Calculations on GaPuRh (space group P-62m) with r²SCAN yield a plasma frequency of 1.29 eV, a rms Fermi velocity of 1.08 ×10⁵ m/s, a resistivity times mean free path of 36.6 ×10⁻¹⁶ Ω m², a lowest plasma frequency of 1.26 eV, a highest plasma frequency of 1.35 eV and a resistivity times mean free path along best axis of 36.3 ×10⁻¹⁶ Ω m².
With r²SCAN, we obtain for Al3V12Zn (space group Pmmm) a plasma frequency of 2.73 eV, a rms Fermi velocity of 1.96 ×10⁵ m/s, a resistivity times mean free path of 14.1 ×10⁻¹⁶ Ω m², a lowest plasma frequency of 2.62 eV, a highest plasma frequency of 2.83 eV and a resistivity times mean free path along best axis of 13.0 ×10⁻¹⁶ Ω m².
With r²SCAN, we obtain for GeNi2S3 (space group Cc) a plasma frequency of 1.89 eV, a rms Fermi velocity of 1.90 ×10⁵ m/s, a resistivity times mean free path of 28.6 ×10⁻¹⁶ Ω m², a lowest plasma frequency of 1.56 eV, a highest plasma frequency of 2.17 eV and a resistivity times mean free path along best axis of 22.4 ×10⁻¹⁶ Ω m².
With r²SCAN, we obtain for NbPd2Cu (space group I4/mmm) a plasma frequency of 3.25 eV, a rms Fermi velocity of 3.43 ×10⁵ m/s, a resistivity times mean free path of 18.1 ×10⁻¹⁶ Ω m², a lowest plasma frequency of 2.68 eV, a highest plasma frequency of 3.49 eV and a resistivity times mean free path along best axis of 16.6 ×10⁻¹⁶ Ω m².
Calculations on Co14Ga3Y2 (space group R3m) with r²SCAN yield a plasma frequency of 3.17 eV, a rms Fermi velocity of 2.70 ×10⁵ m/s, a resistivity times mean free path of 19.4 ×10⁻¹⁶ Ω m², a lowest plasma frequency of 2.95 eV, a highest plasma frequency of 3.28 eV and a resistivity times mean free path along best axis of 18.7 ×10⁻¹⁶ Ω m².
Calculations on Ti4Ta2C3Sb3 (space group C2/c) with r²SCAN yield a plasma frequency of 3.57 eV, a rms Fermi velocity of 3.76 ×10⁵ m/s, a resistivity times mean free path of 16.0 ×10⁻¹⁶ Ω m², a lowest plasma frequency of 3.19 eV, a highest plasma frequency of 3.78 eV and a resistivity times mean free path along best axis of 14.3 ×10⁻¹⁶ Ω m².
With r²SCAN, we obtain for MoN6Sc5 (space group C2/m) a plasma frequency of 1.18 eV, a rms Fermi velocity of 2.07 ×10⁵ m/s, a resistivity times mean free path of 103 ×10⁻¹⁶ Ω m², a lowest plasma frequency of 0.97 eV, a highest plasma frequency of 1.47 eV and a resistivity times mean free path along best axis of 73.8 ×10⁻¹⁶ Ω m².
Calculations on AgBi4S7 (space group Cm) with r²SCAN+rVV10 yield a plasma frequency of 1.72 eV, a rms Fermi velocity of 2.81 ×10⁵ m/s, a resistivity times mean free path of 49.6 ×10⁻¹⁶ Ω m², a lowest plasma frequency of 0.77 eV, a highest plasma frequency of 2.10 eV and a resistivity times mean free path along best axis of 32.3 ×10⁻¹⁶ Ω m².
Calculations on CuLaMnSi2 (space group I-4m2) with r²SCAN yield a plasma frequency of 3.75 eV, a rms Fermi velocity of 4.82 ×10⁵ m/s, a resistivity times mean free path of 18.8 ×10⁻¹⁶ Ω m², a lowest plasma frequency of 3.65 eV, a highest plasma frequency of 3.95 eV and a resistivity times mean free path along best axis of 15.4 ×10⁻¹⁶ Ω m².
Calculations on Rb2Mg5Tl3 (space group I4/mmm) with r²SCAN yield a plasma frequency of 3.74 eV, a rms Fermi velocity of 5.70 ×10⁵ m/s, a resistivity times mean free path of 21.7 ×10⁻¹⁶ Ω m², a lowest plasma frequency of 1.82 eV, a highest plasma frequency of 4.40 eV and a resistivity times mean free path along best axis of 16.3 ×10⁻¹⁶ Ω m².
Calculations on CNbV (space group P3m1) with r²SCAN yield a plasma frequency of 2.78 eV, a rms Fermi velocity of 3.47 ×10⁵ m/s, a resistivity times mean free path of 24.2 ×10⁻¹⁶ Ω m², a lowest plasma frequency of 2.69 eV, a highest plasma frequency of 2.95 eV and a resistivity times mean free path along best axis of 21.8 ×10⁻¹⁶ Ω m².
With r²SCAN, we obtain for Mn2AuS4 (space group Fd-3m) a plasma frequency of 1.88 eV, a rms Fermi velocity of 2.44 ×10⁵ m/s, a resistivity times mean free path of 38.6 ×10⁻¹⁶ Ω m² and a spin polarisation of current of 100 %.
With r²SCAN, we obtain for AlNb2Ta3 (space group Cmmm) a plasma frequency of 4.48 eV, a rms Fermi velocity of 4.01 ×10⁵ m/s, a resistivity times mean free path of 10.6 ×10⁻¹⁶ Ω m², a lowest plasma frequency of 3.84 eV, a highest plasma frequency of 5.30 eV and a resistivity times mean free path along best axis of 7.73 ×10⁻¹⁶ Ω m².
With r²SCAN+U, we obtain for Ac4Co3NaO12 (space group Im-3) a plasma frequency of 1.91 eV, a rms Fermi velocity of 4.57 ×10⁵ m/s, a resistivity times mean free path of 69.3 ×10⁻¹⁶ Ω m² and a spin polarisation of current of 98 %.
With r²SCAN+rVV10, we obtain for La2SbTe (space group R-3m) a plasma frequency of 3.86 eV, a rms Fermi velocity of 6.63 ×10⁵ m/s, a resistivity times mean free path of 22.6 ×10⁻¹⁶ Ω m², a lowest plasma frequency of 3.79 eV, a highest plasma frequency of 3.99 eV and a resistivity times mean free path along best axis of 21.0 ×10⁻¹⁶ Ω m².
Calculations on Ni8Pd6Cu (space group P-1) with r²SCAN yield a plasma frequency of 5.05 eV, a rms Fermi velocity of 3.84 ×10⁵ m/s, a resistivity times mean free path of 10.7 ×10⁻¹⁶ Ω m², a lowest plasma frequency of 4.63 eV, a highest plasma frequency of 5.60 eV and a resistivity times mean free path along best axis of 8.24 ×10⁻¹⁶ Ω m².